Within DFT (r2SCAN), the (110) surface of Cu2Al2Se3S (C2) (ending in S over Al, from the bulk band edges) is found to have an E_vac − E_CBM of 3.80 eV.

A (100) slab of Ba₂HfS₂Se₂ (I4/mmm, no. 139) (slab thickness = 4.9 Å) was studied in hybrid DFT (HSE06), where its E_vac − E_CBM equals 2.64 eV.

Within hybrid DFT (HSE06), the (210) surface of Ga4As3P (P-43m) (ending in half a plane of As over 2 Ga, from the bulk band edges) is found to have an E_vac − E_CBM of 3.46 eV.

Within SG4, the (010) surface of Tl2Te3 (C2/c) (9.7 Å film) is found to have an E_vac − E_CBM of 3.73 eV.

Within DFT (r2SCAN), the (001) surface of Re3S4Br (P21/c) (ending in Br over S, ReS2 and 2 Re, from the bulk band edges) is found to have an E_vac − E_CBM of 4.92 eV.

Within r²SCAN+rVV10, a (001) slab of BaSe₃ (P4̄2₁m, no. 113) (terminated by 2 Se, with Se beneath, from the bulk band edges) is found to have an E_vac − E_CBM of 4.74 eV.

A (100) slab of AgVP₂S₆ (P2/c, no. 13) (S-terminated, with 2 S beneath, from the bulk band edges) was studied in r²SCAN+rVV10, where its E_vac − E_CBM equals 5.66 eV.

A (110) slab of diamond-cubic Ge (Fd3̄m, no. 227) (terminated by a half layer of Ge, with Ge beneath, from the bulk band edges) was studied in DFT (r2SCAN), where its E_vac − E_CBM equals 4.50 eV. In experiments on Ge (diamond structure, Fd-3m), the surface electron affinity is 4 eV (298 K).